Simulation summary

r2SCAN+rVV10 run on rhombohedral calcium arsenide in R-3c finished: formation energy = -1.32 eV/atom
r²SCAN run on Cu2MgGeSe4 in Pmn21 finished: formation energy = -0.58 eV/atom
r²SCAN run on trigonal Zr2Rh3Ir3Au4 in P-3m1 finished: formation energy = -0.49 eV/atom
r²SCAN run on orthorhombic ThNbN3 in Cmcm finished: formation energy = -1.55 eV/atom